Formula  Space group  Functional  Result
CsCaCuSe2  #67  PBEsol  cell volume V 642.9 Å³; number of formula units Z 4; volume per atom 32.14 Å³
AlSBr  P3m1  r2SCAN+rVV10  unit cell volume (3 atoms) 65.73 Å³
monoclinic ScOF  -  r2SCANh  cell volume (12 atoms) 136.4 Å³
Ta2O5  #59  r2SCAN  unit cell volume (Z = 2) 194.2 Å³
Sc2Nb3Si3  #193  r2SCAN  unit cell volume 271.7 Å³; number of formula units Z 2
famatinite-type Cu3AsSe4  -  r2SCAN+rVV10  unit cell volume (Z = 2) 337.4 Å³; volume per atom 21.09 Å³
Ni3P  I-4  r2SCAN  unit cell volume (Z = 8) 340.2 Å³
SnSi3Ge4  Cm  GFN1-xTB (tight binding)  conventional cell volume 771.3 Å³; number of formula units Z 4
TiMoCo2Si2  #31  SevenNet-0 (machine-learned potential)  cell volume V 154.2 Å³; number of atoms in the cell 12; volume per atom 12.85 Å³
KO2Cl  #63  HSE06  unit cell volume (Z = 4) 298.7 Å³
Sc2W3Os  #166  r2SCAN  unit-cell volume (hexagonal axes, 18 atoms) 321.8 Å³; volume per atom 17.88 Å³
La2Au4ZnGaIn2  #21  r2SCAN  cell volume 451.9 Å³; number of atoms in the cell 20; volume per atom 22.60 Å³
Ba5Al9  #166  r2SCAN  unit cell volume (hexagonal axes) 1174 Å³; number of atoms in the cell 42
BaSrMg4P4  #164  PBE  volume of the unit cell (10 atoms) 243.9 Å³
BaSrCa2Au4Ag4  #12  r2SCAN  unit cell volume 600.8 Å³; number of formula units Z 2; volume per atom 25.04 Å³
Y2Ag2TeSSe2  Cm  r2SCAN  unit cell volume 402.9 Å³; number of formula units Z 2